Calculated properties

We ran r2SCAN on LaPt2Si2 (P4/nmm, #129) and found that its magnetic moment is 0.0 μB/atom.
When C6Ca2GaSi (P-6m2, #187) is calculated with r2SCAN, the magnetic moment is 0.0 μB/atom.
When ClI2Li6N (Fm-3m, #225) is calculated with r2SCAN, the magnetic moment is 0.0 μB/atom.
When Bi5Cs4Se10 (C2/m, #12) is calculated with r2SCAN+rVV10, the magnetic moment is 0.0 μB/atom.
We ran r2SCAN on In2LaNi (Cmcm, #63) and found that its magnetic moment is 0.0 μB/atom.
We ran r2SCAN on Th2CH3 (R-3m, #166) and found that its magnetic moment is 0.0 μB/atom.
When B2Co3U (P6/mmm, #191) is calculated with r2SCAN, the magnetic moment is 0.3 μB/atom.
We ran r2SCAN on AsTe3V3 (P63/m, #176) and found that its magnetic moment is 0.0 μB/atom.
We ran PBEsol on CdCsPd5S2 (P4/mmm, #123) and found that its magnetic moment is 0.0 μB/atom.
When Pa3Tc3Th4 (P63mc, #186) is calculated with r2SCAN, the magnetic moment is 0.0 μB/atom.
When SrYPt (Pnma) is calculated with r2SCAN, the magnetic moment is 0.0 μB/atom.
We ran r2SCAN+U on iron(III) titanate (C2/c, #15) and found that its magnetic moment is 0.0 μB/atom.
We ran r2SCAN on Ni2SiY (Pnma, #62) and found that its magnetic moment is 0.0 μB/atom.
When Al4BBe2C3 (R-3m, #166) is calculated with r2SCAN, the magnetic moment is 0.0 μB/atom.
When BaCsF6Lu (R3, #146) is calculated with r2SCAN, the magnetic moment is 0.0 μB/atom.
When AcAlHIn (P3m1, #156) is calculated with r2SCAN, the magnetic moment is 0.0 μB/atom.
When AgF6NaRb2 (Fm-3m, #225) is calculated with r2SCAN, the magnetic moment is 0.0 μB/atom.
We ran r2SCAN on TiCr2 (I4/mmm) and found that its magnetic moment is 0.0 μB/atom.
We ran r2SCAN+rVV10 on AlRbSi2Te6 (P1, #1) and found that its magnetic moment is 0.0 μB/atom.
When Br2OOs (Immm, #71) is calculated with optB86b-vdW (remark: the magnetic order is undecided), the magnetic moment is 0.0 μB/atom.
When HIrO2 (Pmn21, #31) is calculated with r2SCAN+rVV10, the magnetic moment is 0.0 μB/atom.
When HgO48Re12Sr6 (P422, #89) is calculated with r2SCAN, the magnetic moment is 0.0 μB/atom.
When CaCdO2 (Pmmm, #47) is calculated with HSE06, the magnetic moment is 0.0 μB/atom.
We ran r2SCAN on CeNSn (P4/nmm, #129) and found that its magnetic moment is 0.0 μB/atom.
We ran r2SCANh on BaMg3S4 (I-42m) and found that its magnetic moment is 0.0 μB/atom.
We ran r2SCAN+rVV10 on CsF6Pb2Rb (Pmc21, #26) and found that its magnetic moment is 0.0 μB/atom.
When As4Ba3Br2O12 (P-3, #147) is calculated with r2SCAN+rVV10, the magnetic moment is 0.0 μB/atom.
When B10Nb2Tb3 (P6/mmm, #191) is calculated with PBE (remark: 4f moments left out), the magnetic moment is 0.0 μB/atom.
When Li2NbO6Ta (R3, #146) is calculated with r2SCAN, the magnetic moment is 0.0 μB/atom.
When Cs4O5U (I4, #79) is calculated with PBEsol, the magnetic moment is 0.0 μB/atom.
When MgRhZn2 (I4/mmm) is calculated with r2SCAN, the magnetic moment is 0.0 μB/atom.
We ran r2SCAN on FNSc2 (R-3m, #166) and found that its magnetic moment is 0.0 μB/atom.